Q: What does r2SCAN+rVV10 give for Cs$_{3}$Ca$_{2}$I$_{2}$Cl$_{5}$ (I4/mmm)?
A: The electron mass (in the ab plane) is 0.55 m_e.